[Boltzmann equation in r2SCAN] CeO16Zr7 (space group I-4m2), temperature: 300: directionally averaged lattice contribution to the thermal conductivity at 300 K (DFT, r2SCAN) = 2.4 W/mK, minimum over directions of the lattice thermal conductivity κl at 300 K from r2SCAN Boltzmann transport = 2.33 W/mK, max-to-min anisotropy ratio of the phonon thermal conductivity at 300 K from r²SCAN BTE calculations = 1.07, mean relative phonon linewidth at 300 K (BTE, r2SCAN) = 6.80 %, fractional contribution of intermode tunnelling to κph at T = 300 K from the phonon Boltzmann equation in r2SCAN = 45.09 %